DFT results

Calculations on GdMoO4F [P21/c] with DFT-r2SCAN (remark: the magnetic order is undecided) yield a magnetic moment of 0.00 Bohr magnetons per atom.
Calculations on Mg3VO4 [Pm-3m] with DFT-HSE06 yield a computed direct gap Eg^dir of 3.36 eV.
Calculations on rhombohedral HfNbC2 [No. 166] with DFT-r2SCAN yield a bulk resistivity times mean free path along the axis where the product is largest of 11.0 ×10⁻¹⁶ Ω m².
Calculations on orthorhombic Ba3Cr2TaO9 [No. 40] with r²SCAN+U yield a CBM effective mass of 3.60 m₀.
With r²SCAN with HSE06 band edges, we obtain for the Vac(Mg) defect in orthorhombic Bi2MgO5 [No. 61] (remark: further charges may be stable) a number of unpaired spins in charge state +3 of 1, a number of unpaired spins in charge state 0 of 0.00 and a number of unpaired spins in charge state -2 of 0.00.
With LAK, we obtain for cubic Sn3P4 [No. 215] (lattice fixed to that of Ge3P4) a computed bandgap energy of 0.59 eV.
With r²SCAN+rVV10, we obtain for monoclinic Rb3LiPa2Te6 [No. 12] a principal EFG component Vzz at the Li site of 0.012 ×10²¹ V/m², a η of the EFG at Li of 0.40, an abs(CQ) for Li of 0.012 MHz and a position of the highest-frequency peak in the lithium NQR spectrum of 0.006 MHz.
With r²SCAN+rVV10, we obtain for rhombohedral BaSn2P2 [No. 166] a r2SCAN BTE mean free path Λ50 at 50% thermal conductivity accumulation at 300 K of 33.6 nm and a four-phonon (4ph) share of scattering among the phonons responsible for heat transport at 300 K from the Peierls–Boltzmann equation in r2SCAN of 21.6 %.